1. tetragonal Al3Pt2Rh [P4/mmm]: PBEsol+DMFT electronic specific-heat coefficient γ 6.066 mJ/(mol K²)
2. orthorhombic Co2Sc3Si3 [Cmcm]: r²SCAN E_above_hull 5 meV per atom, cohesive energy Ec 5.25 eV atom⁻¹, N(EF) 0.40 per eV per atom, unrenormalised electronic heat capacity coefficient 7.44 mJ/(mol K²), ρ 4.49 g/cm^3
3. trigonal InSc2N3 [P-3m1]: GGA-PBEsol lowest zone-centre optic mode frequency (negative when imaginary) 119.5 cm⁻¹, mean coefficient of linear thermal expansion at T = 300 K 8.787 ppm/K, CTE perpendicular to c at 300 K 8.506 ppm/K, αc at 300 K 9.349 ppm/K, Grüneisen parameter at 300 K 1.891, constant-pressure heat capacity at 300 K 120.36 J/(mol K)
4. YInS2 [R-3m]: GGA-PBEsol constant-pressure heat capacity at 300 K 97.92 J/(mol K), entropy at 298.15 K 152.48 J/(mol K), static refractive index n(0) averaged over directions 2.982
5. rhombohedral V6C3B [R3]: PBEsol+DMFT electronic specific-heat coefficient γ 17.23 mJ/(mol K²)
6. YIr12B6 [R-3m]: r²SCAN E_above_hull 97 meV per atom, cohesive energy Ec 6.96 eV atom⁻¹, N(EF) 0.69 per eV per atom, unrenormalised electronic heat capacity coefficient 31.0 mJ/(mol K²), ρ 16.69 g/cm^3, E_form (SOC) -0.276 eV atom⁻¹
7. tetragonal OsLaGe3 [I4mm]: r²SCAN E_above_hull 0.0 meV per atom, cohesive energy Ec 5.30 eV atom⁻¹, N(EF) 0.38 per eV per atom, unrenormalised electronic heat capacity coefficient 4.55 mJ/(mol K²), ρ 9.01 g/cm^3, E_form (SOC) -0.551 eV atom⁻¹
8. orthorhombic Pd3Ta [Fmmm]: PBEsol+DMFT electronic specific-heat coefficient γ 3.196 mJ/(mol K²)
9. orthorhombic Ni5PtPd2 [Cmmm]: PBEsol+DMFT electronic specific-heat coefficient γ 125.68 mJ/(mol K²)
10. rhombohedral ScSiSe3 [R-3]: r²SCAN+rVV10 CV at 50 K 34.5 J/(mol K), CV at 100 K 72.0 J/(mol K), CV at 200 K 102.5 J/(mol K), CV at 298 K 113.0 J/(mol K), CV at 600 K 121.5 J/(mol K), CV at 1000 K 123.5 J/(mol K)
11. cubic IrRuZrSc [F-43m]: PBEsol+DMFT electronic specific-heat coefficient γ 2.984 mJ/(mol K²)
12. amorphous La72Sr28 oxide: r²SCAN+rVV10 (remark: a learned potential made the glass) vibrational entropy (300 K) 3.34 k_B per atom, ZPE 45.4 meV per atom
13. TiPdP [P-62m]: r²SCAN E_above_hull 18 meV per atom, cohesive energy Ec 5.03 eV atom⁻¹, N(EF) 0.47 per eV per atom, unrenormalised electronic heat capacity coefficient 3.33 mJ/(mol K²), ρ 7.12 g/cm^3
14. 4H-Ag [P63/mmc]: r²SCAN with the coupling to phonons Sommerfeld coefficient γ (r2SCAN, SOC-corrected where applicable) 0.72 mJ/(mol K²); vs measured: Ag (Fm-3m): Sommerfeld coefficient 0.669 mJ/(mol K²) (low temperature)
15. Ag3Sn with 4 of 18 Ag atoms replaced by Fe and 1 of 6 Sn atoms by Zn: r²SCAN (remark: it fails the test of stability) relative formation volume ΔVf/V_elements -4.49 %, heat of formation (ΔH_form) 0.0993 eV/atom, decomposition energy (compound minus competing phases) 0.11 eV/atom
16. melt-quenched amorphous 64.8HfO2-13.6Al2O3-21.6MgO (mol%): r²SCAN+rVV10 (remark: a learned potential made the glass) vibrational entropy (300 K) 2.18 k_B per atom, ZPE 73.4 meV per atom
17. orthorhombic Y2LaS4 [Cmcm]: r²SCAN E_above_hull 9 meV per atom, cohesive energy Ec 5.87 eV atom⁻¹, N(EF) 0.24 per eV per atom, unrenormalised electronic heat capacity coefficient 3.92 mJ/(mol K²), ρ 4.39 g/cm^3
18. orthorhombic HNiSe2 [Pmn21]: PBEsol+DMFT electronic specific-heat coefficient γ 2.892 mJ/(mol K²)
19. hexagonal CuNi [P63/mmc]: r²SCAN lattice vibrational entropy at 50 K 3.0 J/(mol K), lattice vibrational entropy at 100 K 15.0 J/(mol K), lattice vibrational entropy at 200 K 39.8 J/(mol K), lattice vibrational entropy at 298 K 57.6 J/(mol K), lattice vibrational entropy at 600 K 91.0 J/(mol K), lattice vibrational entropy at 1000 K 116.2 J/(mol K)
20. hexagonal CrZr6Te2 [P-62m]: r²SCAN E_above_hull 25 meV per atom, cohesive energy Ec 5.17 eV atom⁻¹, N(EF) 0.67 per eV per atom, unrenormalised electronic heat capacity coefficient 14.31 mJ/(mol K²), ρ 7.23 g/cm^3, E_form (SOC) -0.483 eV atom⁻¹
21. Pd2AsSe [P21/c]: r²SCAN E_above_hull 50 meV per atom, cohesive energy Ec 3.73 eV atom⁻¹, N(EF) 0.46 per eV per atom, unrenormalised electronic heat capacity coefficient 4.36 mJ/(mol K²), ρ 8.38 g/cm^3
22. monoclinic Ni8PtCo4 [C2/m]: PBEsol+DMFT electronic specific-heat coefficient γ 300.2 mJ/(mol K²)
23. trigonal Sr2RbAsI2 [P-3m1]: PET-MAD, harmonic, on a structure that the potential relaxed and DFT didn't upper-to-lower edge frequency ratio of the lowest phonon band gap (machine-learning potential, 1 if no gap) 1.06, vibrational zero-point energy calculated with a machine learning force field 17.1 meV per atom, vibrational entropy at 298 K from a machine-learning potential 286.2 J/(mol K)
24. thiospinel Ir2CuS4 [Fd-3m]: r²SCAN E_above_hull 0.0 meV per atom, cohesive energy Ec 4.77 eV atom⁻¹, N(EF) 0.56 per eV per atom, unrenormalised electronic heat capacity coefficient 9.24 mJ/(mol K²), ρ 8.00 g/cm^3, E_form (SOC) -0.501 eV atom⁻¹; vs measured: density 7.84 g/cm³ (cuproiridisite)